NiSO4 (Cmcm) / r2SCAN+U / Neel temperature 26 K / mean field temperature 35 K / Curie Weiss temperature -41 K / magnon bandwidth 14 meV / fastest magnon speed 5.8 km/s / slowest magnon speed 1.1 km/s; vs expt.: Néel temperature 37 K (CrVO4 type), Curie-Weiss temperature -79 K (Curie-Weiss fit to paramagnetic susceptibility)
LaYTi2O6 (Pmc21, orthorhombic) / r2SCAN+U / Neel temperature 54 K / mean field temperature 73 K / Curie Weiss temperature 45 K / magnon bandwidth 66 meV / fastest magnon speed 6.0 km/s
CaTi4O8 (P-1, triclinic) / r2SCAN+U / Neel temperature 3.0 K / mean field temperature 13 K / Curie Weiss temperature -14 K / magnon bandwidth 7.7 meV / fastest magnon speed 3.1 km/s
kieserite-type CoSeO4·H2O / r2SCAN+U / Neel temperature 20 K / mean field temperature 28 K / Curie Weiss temperature -22 K / magnon bandwidth 5.3 meV / fastest magnon speed 2.2 km/s / slowest magnon speed 1.7 km/s